With r2SCAN+rVV10 with HSE06 band edges, we obtain for La on Hg's site in MgHgSn2P4 (I-4) (in the growth that favours it most) a formation energy with the Fermi level at midgap of 1.36 eV.

With r2SCAN with HSE06 band edges, we obtain for C on As's site in cubic BAs (F-43m) (in the growth that favours it most) a formation energy with the Fermi level at midgap of 1.52 eV.

With r2SCAN+rVV10 with HSE06 band edges, we obtain for the point defect Te<sub>Cd</sub> in Cd<sub>5</sub>S<sub>4</sub>Te (#119) (2a site (0, 0, 0), most favorable growth conditions for the defect) (remark: further charges may be stable) a formation energy with the Fermi level at midgap of 2.09 eV.

Calculations on interstitial Zn in WO3 (P21/c) (in the growth that favours it most) with r2SCAN with HSE06 band edges (remark: further charges may be stable) yield a formation energy with the Fermi level at midgap of -1.67 eV.

Calculations on the point defect Cu<sub>i</sub> in Cs<sub>3</sub>H<sub>5</sub>Zn (#140) (at the chemical potential limit most favorable to the defect) with r2SCAN with HSE06 band edges yield a formation energy with the Fermi level at midgap of 1.39 eV.

With r2SCAN with HSE06 band edges, we obtain for the point defect S<sub>P</sub> in P<sub>10</sub>Zn<sub>7</sub> (#43) (16b site (0.08, 0.25, 0.21), under growth conditions most favorable to the defect) (remark: further charges may be stable) a formation energy with the Fermi level at midgap of 0.45 eV.

With r2SCAN with HSE06 band edges, we obtain for the point defect Li<sub>Mg</sub> in As<sub>2</sub>CaMg<sub>2</sub> (#164) (at the chemical potential limit most favorable to the defect) a formation energy with the Fermi level at midgap of -0.29 eV.

Calculations on the point defect Nd<sub>Te</sub> in potassium tellurate(IV) (#147) (at the chemical potential limit most favorable to the defect) with r2SCAN with HSE06 band edges (remark: further charges may be stable) yield a formation energy with the Fermi level at midgap of 2.56 eV.

With r2SCAN with HSE06 band edges, we obtain for the point defect O<sub>i</sub> in GeO<sub>6</sub>S<sub>2</sub> (#14) (at the chemical potential limit most favorable to the defect) (remark: further charges may be stable) a formation energy with the Fermi level at midgap of 0.11 eV.

With r2SCAN with HSE06 band edges, we obtain for the point defect H<sub>i</sub> in cadmium diphosphide (#33) (at the chemical potential limit most favorable to the defect) a formation energy with the Fermi level at midgap of 1.46 eV.

Calculations on the point defect Te<sub>i</sub> in Bi<sub>2</sub>O<sub>6</sub>Te (#14) (in equilibrium with the competing phases the host would decompose into) with r2SCAN with HSE06 band edges (remark: further charges may be stable) yield a formation energy with the Fermi level at midgap of 4.90 eV.

With r2SCAN with HSE06 band edges, we obtain for the point defect Cu<sub>i</sub> in cotunnite-type calcium dihydride (at the chemical potential limit most favorable to the defect) a formation energy with the Fermi level at midgap of 1.26 eV.

Calculations on N on Se's site in CdGa4Sb4Se (R3m) (in the growth that favours it most) with r2SCAN+rVV10 with HSE06 band edges yield a formation energy with the Fermi level at midgap of 1.58 eV.

Calculations on the point defect Ni<sub>Zn</sub> in Al<sub>2</sub>GeN<sub>4</sub>Zn (#121) (in equilibrium with the competing phases the host would decompose into) with r2SCAN with HSE06 band edges (remark: further charges may be stable) yield a formation energy with the Fermi level at midgap of 2.72 eV.

Calculations on the point defect Sb<sub>Sc</sub> in SbScSe<sub>3</sub> (#160) (at the chemical potential limit most favorable to the defect) with r2SCAN+rVV10 with HSE06 band edges (remark: further charges may be stable; Its formation energy is below zero at every Fermi level, so either the crystal takes up this defect in bulk, or a competing phase that would limit it isn't listed) yield a formation energy with the Fermi level at midgap of -0.18 eV.

Calculations on the point defect H<sub>i</sub> in spurrite (CCa<sub>5</sub>O<sub>11</sub>Si<sub>2</sub>) (at the chemical potential limit most favorable to the defect) with r2SCAN with HSE06 band edges (remark: further charges may be stable) yield a formation energy with the Fermi level at midgap of 1.24 eV.

Calculations on the point defect O<sub>S</sub> in AsS<sub>2</sub>Sb<sub>2</sub> (#12) (4i site at (0.4, 0, 0.07), under the growth conditions most favorable for the defect) with r2SCAN+rVV10 with HSE06 band edges (remark: further charges may be stable) yield a formation energy with the Fermi level at midgap of 0.48 eV.

With r2SCAN with HSE06 band edges, we obtain for the point defect Br<sub>S</sub> in NdPS (#62) (4c position, (x, y, z) = (0.48, 0.25, 0.69), growth chemical potentials minimizing the defect's E<sub>form</sub>) a formation energy with the Fermi level at midgap of -0.18 eV.

With r2SCAN+rVV10 with HSE06 band edges, we obtain for the point defect Y<sub>Cd</sub> in zinc blende cadmium(II) selenide (#216) (at the chemical potential limit most favorable to the defect) (remark: further charges may be stable) a formation energy with the Fermi level at midgap of 0.29 eV.

Calculations on the point defect O<sub>i</sub> in zinc oxysulphate (#11) (at the chemical potential limit most favorable to the defect) with r2SCAN with HSE06 band edges yield a formation energy with the Fermi level at midgap of 3.06 eV.

With r2SCAN with HSE06 band edges, we obtain for Li vacancy in Li2Ti6O13 (C2/m) (in the growth that favours it most) a formation energy with the Fermi level at midgap of 0.77 eV.

Calculations on the point defect Nd<sub>Sr</sub> in inverse perovskite OSnSr<sub>3</sub> (at the chemical potential limit most favorable to the defect) with r2SCAN+rVV10 with HSE06 band edges yield a formation energy with the Fermi level at midgap of 0.13 eV.

Calculations on the point defect In<sub>Cd</sub> in AgAlCd<sub>2</sub>O<sub>4</sub> (#121) (in equilibrium with the competing phases the host would decompose into) with r2SCAN with HSE06 band edges yield a formation energy with the Fermi level at midgap of -0.27 eV.

With r2SCAN+rVV10 with HSE06 band edges, we obtain for N on O's site in ScOCl (Pmmn) (in the growth that favours it most) a formation energy with the Fermi level at midgap of 1.21 eV.

With r2SCAN with HSE06 band edges, we obtain for Se vacancy in Ag2Ga2Se3S (C2) (site 4c at 0.24 0.24 0.27, in the growth that favours it most) a formation energy with the Fermi level at midgap of 1.63 eV.

With r2SCAN with HSE06 band edges, we obtain for the point defect N<sub>O</sub> in CuNb<sub>13</sub>O<sub>33</sub> (#12) (4i site at (0.18, 0, 0.11), under the growth conditions most favorable for the defect) (remark: further charges may be stable; By its imaginary polar vibration the perfect crystal would distort at 0 K, and these numbers are for the undistorted form) a formation energy with the Fermi level at midgap of 3.49 eV.

With r2SCAN+rVV10 with HSE06 band edges, we obtain for the point defect V<sub>Cd</sub> in Al<sub>4</sub>CdSSb<sub>4</sub> (#160) (at the chemical potential limit most favorable to the defect) (remark: further charges may be stable) a formation energy with the Fermi level at midgap of 1.46 eV.

With r2SCAN with HSE06 band edges, we obtain for Nd on Ag's site in Ag2GeO3 (P212121) (site 4a at 0.09 0.13 0.62, in equilibrium with the phases into which the crystal would decompose) (remark: further charges may be stable) a formation energy with the Fermi level at midgap of 1.97 eV.

Calculations on the point defect N<sub>Sb</sub> in half-Heusler PdSbY (#216) (at the chemical potential limit most favorable to the defect) with r2SCAN with HSE06 band edges yield a formation energy with the Fermi level at midgap of 4.09 eV.

Calculations on Hf on In's site in zinc-blende InAs (F-43m) (in the growth that favours it most) with r2SCAN+rVV10 with HSE06 band edges (remark: further charges may be stable) yield a formation energy with the Fermi level at midgap of 1.16 eV.

Calculations on the point defect V<sub>Ca</sub> in BaCaMgPSb (#36) (at the chemical potential limit most favorable to the defect) with r2SCAN+rVV10 with HSE06 band edges (remark: further charges may be stable) yield a formation energy with the Fermi level at midgap of 2.73 eV.

Calculations on the point defect V<sub>Bi</sub> in BiO<sub>3</sub>Sr (#14) (2d site at (0.5, 0, 0.5), in equilibrium with the decomposition phases) with r2SCAN with HSE06 band edges (remark: further charges may be stable) yield a formation energy with the Fermi level at midgap of 1.95 eV.